r2SCAN predicts that AlCrV2 (P4/mmm, no. 123) (remark: metallic, and in good metals electrons carry most of the heat) has a bulk over shear modulus of 1.33, a longitudinal sound speed of 6.65 km/s, a transverse sound speed of 4.07 km/s, a mean sound speed of 4.50 km/s, a Debye temperature of 558 K and a minimum lattice thermal conductivity of 1.4 W/(m K). r2SCAN gives Li2AmF6 (P-31m) an electron effective mass of 23.00 m_e. r2SCAN predicts that AlAu2Sc (Fm-3m, no. 225) has a density of 11.01 g/cm³, an energy above competing phases of 30 meV/atom, a cohesive energy of 4.35 eV/atom and a states at Fermi level of 0.44 per eV per atom. HSE06 gives NbZrSrBaO6 (F-43m, no. 216) a magnetic moment of 0.1 μB/atom.